Calculated properties

Compound, Space group, Theory, Result
Pb2Hg2SSe3, R3m, PBE0, unit-cell volume (hexagonal axes) 793.4 Å³; number of formula units Z 3
Sc3AlCrN5, Cm, DFT (r2SCAN), unit-cell volume 1699 Å³; number of formula units Z 16